DFT results

Compound, Symmetry, Functional, Result
C6H5FN2O2, #14, r2SCAN+D3(BJ), unit cell volume (64 atoms) 599.6 Å³
molybdenum trioxide (MoO3), #129, LDA, unit cell volume 109.2 Å³; number of atoms in the cell 8
InGa2Al2P5, R3m, PET-MAD-S 1.6 (machine-learned potential), "unit cell volume (hexagonal axes, 30 atoms) 642.4 Å³"
CV2, #164, vdW-DF-cx, unit cell volume 32.05 Å³; number of formula units Z 1
Sr8TiRuO12, R-3, MACE-MPA-0 (machine-learned potential), unit cell volume (hexagonal axes) 1006 Å³; number of atoms in the cell 66
K5AgS3, #189, PBEsol, unit cell volume 287.8 Å³; number of atoms in the cell 9
LaSc5Zn4, P4/mmm, PBEsol, unit cell volume 201.1 Å³; number of atoms in the cell 10
pyrite-type platinum dibismuthide, -, r²SCAN, unit cell volume (12 atoms) 310.1 Å³; volume per atom 25.84 Å³
Pb2TiNbO6, P4/mmm, HISS, unit cell volume (10 atoms) 125.3 Å³; volume per atom 12.53 Å³
ScTi, #57, r²SCAN, unit cell volume 171.8 Å³; number of atoms in the cell 8
GaAl4As5, #160, r²SCAN, "unit cell volume (hexagonal axes, 30 atoms) 685.8 Å³"
SnSi5Ge5C, #6, PBEsol, unit cell volume 242.4 Å³; number of formula units Z 1
carbon tetrachloride (CCl4), #43, PBEsol+D3, unit cell volume 1003 Å³; number of atoms in the cell 40; volume per atom 25.08 Å³
Ba3In2WO9, #71, r²SCAN, unit cell volume 868.2 Å³; number of formula units Z 4
CsPbI2Br, Cmc21, r²SCAN, unit cell volume 879.4 Å³; number of atoms in the cell 20
Sn2TiS2Se4, #164, rev-vdW-DF2, unit cell volume 215.1 Å³; number of formula units Z 1